Calculated properties

Formula	Space group	System	Theory	Result
orthorhombic C6H6CuN5	Pmmn	conduction electrons	r²SCAN+SOC	highest power factor over relaxation time (300 K) 9.6 ×10¹⁰ W/(m K² s); highest power factor over relaxation time (600 K) 21 ×10¹⁰ W/(m K² s); highest power factor over relaxation time (900 K) 27 ×10¹⁰ W/(m K² s)
hexagonal strontium lanthanum silicide (Sr2LaSi6)	P6/mmm	-	DFT (r2SCAN)	wavelength (dip in reflectance) 460 nm; reflectance (dip in reflectance) 36 %